DFT results

At the PBEsol level, tetragonal Zn2Mn3Cr3C2 (No. 99) (remark: doubtful) shows a volume of the conventional unit cell (Z = 1) of 109.0 Å³.
According to PBE, trigonal WSiC2 (No. 156) has a volume of the conventional unit cell (4 atoms) of 47.66 Å³.
According to PBE, cubic RbO4Cl (No. 216) has a volume of the conventional unit cell (24 atoms) of 475.2 Å³.
At the PBEsol level, monoclinic ZnCdMg4S6 (No. 10) shows a volume of the conventional unit cell (12 atoms) of 210.8 Å³.
According to PET-OMAD-S (machine-learned potential), tetragonal SnPbS2 (No. 123) has a volume of the conventional unit cell (4 atoms) of 98.75 Å³.
According to r2SCAN, rhombohedral ScTmO3 (No. 148) has a volume of the conventional unit cell (hexagonal axes, 30 atoms) of 379.2 Å³.
At the BLYP level, hexagonal Ta3InB8 (No. 191) shows a volume of the conventional unit cell of 135.1 Å³ and a number of formula units Z of 1.
At the r2SCAN level, Cs4LuSc3O8 (P63/mmc) shows a volume of the conventional unit cell (32 atoms) of 528.3 Å³ and a volume per atom of 16.51 Å³.
According to PBEsol, hexagonal AlTaIn2B8 (No. 191) has a volume of the conventional unit cell (Z = 1) of 131.6 Å³ and a volume per atom of 10.97 Å³.
At the PBEsol+U level, tetragonal ordered Hf0.5Ti0.5O2 (No. 88) shows a volume of the conventional unit cell of 253.0 Å³, a number of atoms in the cell of 24 and a volume per atom of 10.54 Å³.
At the PBE level, tetragonal PbSnZr2Sr4O12 (No. 83) shows a volume of the conventional unit cell of 286.4 Å³, a number of formula units Z of 1 and a volume per atom of 14.32 Å³.
According to r2SCAN, hexagonal GaCuMg (No. 189) has a volume of the conventional unit cell (Z = 3) of 143.4 Å³ and a volume per atom of 15.93 Å³.
According to r2SCAN+rVV10, orthorhombic BiAgS2 (No. 62) has a volume of the conventional unit cell (Z = 4) of 393.0 Å³.
At the r2SCAN level, rhombohedral Zn2SSe (No. 160) shows a volume of the conventional unit cell (hexagonal axes) of 253.2 Å³ and a number of formula units Z of 3.
At the r2SCAN level, triclinic Pb3SiGe8 (No. 1) shows a volume of the conventional unit cell of 320.4 Å³ and a number of atoms in the cell of 12.
At the LDA level, rock-salt AlAs (No. 225) shows a volume of the conventional unit cell of 142.5 Å³ and a number of atoms in the cell of 8.
At the MACE-MPA-0 (machine-learned potential) level, tetragonal AgNi3Ru2 (No. 123) shows a volume of the conventional unit cell (6 atoms) of 78.37 Å³.
At the PET-MAD-S 1.6 (machine-learned potential) level, Ir3Pd5 (Cmmm) shows a volume of the conventional unit cell of 232.9 Å³ and a number of atoms in the cell of 16.
At the r2SCAN level, cubic Rh2Ba (No. 227) shows a volume of the conventional unit cell (24 atoms) of 485.3 Å³.
At the HSE06 level, FeCu3 (I4/mmm) shows a volume of the conventional unit cell (Z = 2) of 99.91 Å³.
According to r2SCAN, triclinic CoBi15Y16O48 (No. 1) has a volume of the conventional unit cell (80 atoms) of 1282 Å³.
According to PBEsol, 4H-Ag (No. 194) has a volume of the conventional unit cell (4 atoms) of 66.79 Å³.
At the SCAN level, cubic Al (No. 225) shows a volume of the conventional unit cell (4 atoms) of 64.56 Å³ and a volume per atom of 16.14 Å³.
At the HSE06+D3 level, BSe (P-3m1) shows a volume of the conventional unit cell of 62.36 Å³ and a number of atoms in the cell of 4.
According to r2SCAN+rVV10, BaPdAsO6 (P312) has a volume of the conventional unit cell of 127.8 Å³ and a number of formula units Z of 1.
At the r2SCAN+D3(BJ)-ATM level, MgSc2Se4 (I-42m) shows a volume of the conventional unit cell of 403.5 Å³, a number of formula units Z of 2 and a volume per atom of 28.82 Å³.
According to r2SCAN, ZrGe5N8 (R-3m) has a volume of the conventional unit cell (hexagonal axes) of 446.9 Å³, a number of formula units Z of 3 and a volume per atom of 10.64 Å³.
At the PBEsol+D3(BJ) level, trigonal Al3Cu2 (No. 164) shows a volume of the conventional unit cell (5 atoms) of 70.23 Å³.
According to PBE, ThCr2Si2-type Pd2BaAs2 (No. 139) has a volume of the conventional unit cell (Z = 2) of 217.7 Å³.
According to r2SCAN, rhombohedral GaNb2C (No. 166) has a volume of the conventional unit cell (hexagonal axes) of 175.2 Å³, a number of atoms in the cell of 12 and a volume per atom of 14.60 Å³.
According to r2SCAN+rVV10, β-AgI (P63mc) has a volume of the conventional unit cell of 139.2 Å³, a number of atoms in the cell of 4 and a volume per atom of 34.79 Å³.
At the rVV10 level, monoclinic CI3F3Si (No. 12) shows a volume of the conventional unit cell (32 atoms) of 889.8 Å³.